Computed values

FeBiO3 [R3c, no. 161] / PW91 (remark: not the ground state) / net magnetic moment: 2.92 μB per formula unit
AlRuSc2 [P4/mmm, no. 123] / SCAN / net magnetic moment: 0.00 μB per formula unit
Ca2Sr3Si5 [Cmcm, no. 63] / DFT (r2SCAN) / net magnetic moment: 0.00 μB per formula unit
BiRhZr [P63mc, no. 186] / DFT (r2SCAN) / net magnetic moment: 0.00 μB per formula unit